- Zr2SnB2 [P-6m2]: PBEsol, quasi-harmonic to first order, at constant pressure, with the electrons' part, if any heat capacity at constant pressure at 300 K by PBEsol 99.0 J/(mol K)